r²SCAN+rVV10 predicts that Cmce Ga(001) on R-3c Ti2O3(01-12), fit 3 has a work of interfacial separation of 0.961 J m-2, a minimum interfacial distance of 2.00 angstrom and a work function difference (Ga minus Ti2O3) of 1.30 eV.

r2SCAN gives Sr2Au5Ga3 in P-4m2 a partial DOS of Sr 4d states at E_F per eV and Sr atom of 0.24, a partial DOS of Au 5d states at E_F per eV and Au atom of 0.066, a partial DOS of Ga 4s states at E_F per eV and Ga atom of 0.058 and a partial DOS of Ga 4p states at E_F per eV and Ga atom of 0.31.

r2SCAN gives hexagonal DyPtSn intermetallic in P-62m a N(E_F) with SOC of 0.29 per eV per atom.

r²SCAN+U gives the (100) surface plane of tetragonal Ba2 Co1 O7 Si2 in P-421m (O termination above Ba) a local magnetic moment of the topmost Co atoms of 2.42 μB.

PBEsol predicts that orthorhombic O4 S1 Sb4 Te1 in Cmmm has a minimum optical phonon frequency ω_min at the Γ point (imaginary modes negative) of -92.67 1/cm.

r2SCAN gives hexagonal Ge1 S2 V1 in P63/mmc a ratio of absorption cross-section to particle volume for a small sphere suspended in water at wavelengths of 400 to 700 nm of 18 μm²/μm³ and a ratio of absorption cross-section to particle volume for a small sphere suspended in water at wavelengths of 700 to 1350 nm of 5.6 μm²/μm³.

r2SCAN predicts that hexagonal BaPtAg intermetallic in P-6m2 has an average atomic basin volume of barium from Bader analysis of 26.5 Å^3, an average atomic basin volume of platinum from Bader analysis of 30.8 Å^3 and an average atomic basin volume of silver from Bader analysis of 24.6 Å^3.

r²SCAN+U gives orthorhombic Co1 Cs2 O4 Si1 in Cmc21 a Bader partial charge averaged over Cs sites of 0.86 e, a Bader partial charge averaged over Co sites of 1.31 e, a Bader partial charge averaged over Si sites of 3.29 e and a Bader partial charge averaged over O sites of -1.58 e.